First-principles data

1. Rb₂S₄SrU in #10: r²SCAN+rVV10 J_s 0.10 T
2. Ca₅O₁₂V₃ in #62: r²SCAN+U J_s 0.041 T
3. F₈H₂TlU in #2: r²SCAN+rVV10 J_s 0.066 T
4. Sc4PN2 in Cmcm: r²SCAN J_s 0.089 T, spin polarization at the Fermi level -1 %
5. AlAmO₆Te in #163: r²SCAN J_s 0.62 T
6. Cs₃GdO₈P₂ in #4: r²SCAN J_s 0.30 T
7. IrMg₈Pd₄₀Sb₇ in #139: r²SCAN (remark: the magnetic order is undecided) J_s 0.03 T, unsigned degree of spin polarisation at E_F 11 %, lowest energy among non-FM spin configurations, referenced to FM 0.0 meV per magnetic atom
8. Co₃Mg₂Sn in #194: r²SCAN J_s 0.59 T, spin polarization at the Fermi level -13 %